Simulation summary

Within r²SCAN+rVV10, CsMgP (space group P4/nmm) is found to have a unit cell volume (6 atoms) of 170.2 Å³ and a volume per atom of 28.36 Å³.